Crystal & Space group & Method & Remark & Magnetic moment per formula unit [μB] \\
\hline
Sn2V5Si & I4/mcm, #140 & r²SCAN & - & 0.00 \\
Ti2KO4 & Pmmn, #59 & r²SCAN & the magnetic order is undecided & 0.00 \\